HSE06 with spin–orbit coupling run on monoclinic SbAs3Se6 in P2_1/m finished: undoped conductivity over relaxation time (best conducting, 600 K) = 0.0029 ×10¹⁸ per Ω m s, undoped conductivity over relaxation time (best conducting, 900 K) = 0.091 ×10¹⁸ per Ω m s, undoped conductivity over relaxation time (second, 600 K) = 0.00087 ×10¹⁸ per Ω m s, undoped conductivity over relaxation time (second, 900 K) = 0.023 ×10¹⁸ per Ω m s, undoped conductivity over relaxation time (third, 600 K) = 0.00026 ×10¹⁸ per Ω m s, undoped conductivity over relaxation time (third, 900 K) = 0.0078 ×10¹⁸ per Ω m s